Simulation summary

Crystal & Space group & Theory & Remark & Result \\
\hline
ZrSnO$_{4}$ & Cmmm & DFT (r2SCAN) & - & volumetric mass density 6.07 g/cm3; ΔE vs. competing phases 41 meV per atom \\
Gd$_{6}$NiTe$_{2}$ & P$\bar{6}$2m & DFT (r2SCAN) & - & volumetric mass density 8.44 g/cm3; ΔE vs. competing phases -2 meV per atom; cohesive energy 4.50 eV atom⁻¹; N(E$_{F}$) 0.67 per eV per atom \\
NiCo3Sn6Te6 & P1 & DFT (r2SCAN) & - & volumetric mass density 7.37 g/cm3; ΔE vs. competing phases 15 meV per atom; cohesive energy 3.46 eV atom⁻¹; N(E$_{F}$) 0.27 per eV per atom \\
amorphous Sn70Ga25Ge5 oxide & - & r2SCAN+rVV10 & a learned potential made the glass & gravimetric density 6.203 g/cm3; E-modulus 133.370 GPa; ⟨CN_cation⟩ 5.604; mean bond distance 2.025 angstrom; ΔE$_{form}$ -1.792 eV atom⁻¹ \\
RuCu$_{7}$ & Fm$\bar{3}$m & DFT (r2SCAN) & - & volumetric mass density 9.579 g/cm3; mean nearest-neighbour (NN) spacing 2.557 angstrom; a 7.234 angstrom; average Ru-site bond length (12 nearest neighbors) 2.557 angstrom \\
Ba$_{2}$CuAu$_{3}$Sn$_{4}$ & P$\bar{4}$m2 & DFT (r2SCAN) & - & volumetric mass density 9.07 g/cm3 \\
TiPt2SSe5 & Cm & HSE06+D3 & - & volumetric mass density 7.469 g/cm3; mean nearest-neighbour (NN) spacing 2.453 angstrom; a 18.29 angstrom; unit-cell parameter b 3.613 angstrom; lattice parameter c 5.821 angstrom; β (conventional cell) 91.01 ° \\
SnNb2WO8 & Amm2 & DFT (r2SCAN) & - & volumetric mass density 6.39 g/cm3; cohesive energy 6.22 eV atom⁻¹ \\
amorphous SiO$_{2}$-GeO$_{2}$-Al$_{2}$O$_{3}$ (36.6 mol% GeO$_{2}$ and 7.5 mol% Al$_{2}$O$_{3}$, balance SiO$_{2}$) & - & r2SCAN+rVV10 & a learned potential made the glass & gravimetric density 2.886 g/cm3; E-modulus 64.523 GPa; ⟨CN_cation⟩ 4.024; mean bond distance 1.681 angstrom; ΔE$_{form}$ -2.537 eV atom⁻¹ \\
Be4CdSSe4 & Imm2 & DFT (r2SCAN) & - & volumetric mass density 4.432 g/cm3; mean nearest-neighbour (NN) spacing 2.225 angstrom; a 3.723 angstrom; unit-cell parameter b 18.69 angstrom; lattice parameter c 5.347 angstrom; average Be-site bond length (4 nearest neighbors) 2.241 angstrom \\
amorphous Co81Hf10Zr9 & - & DFT (r2SCAN) & a learned potential made the glass & specific mass 9.54 g/cm3 \\
V$_{2}$NiCuSi$_{2}$ & Pmn2$_{1}$ & DFT (r2SCAN) & - & volumetric mass density 6.27 g/cm3; ΔE vs. competing phases 37 meV per atom; cohesive energy 5.00 eV atom⁻¹; N(E$_{F}$) 0.51 per eV per atom \\
full-Heusler ScAu$_{2}$Al & - & DFT (r2SCAN) & - & volumetric mass density 11.01 g/cm3; cohesive energy 4.35 eV atom⁻¹; N(E$_{F}$) 0.442 per eV per atom \\
TaVO5 & P4/n & r2SCAN+U & - & volumetric mass density 5.70 g/cm3; ΔE vs. competing phases 25 meV per atom \\
CuNiF5 & Immm & r2SCAN+U & - & volumetric mass density 4.31 g/cm3 \\
Sc$_{6}$SbAs$_{2}$Se$_{3}$ & C2/m & DFT (r2SCAN) & - & volumetric mass density 5.069 g/cm3; mean nearest-neighbour (NN) spacing 2.716 angstrom; a 12.37 angstrom; unit-cell parameter b 5.545 angstrom; lattice parameter c 7.829 angstrom; β (conventional cell) 108.3 ° \\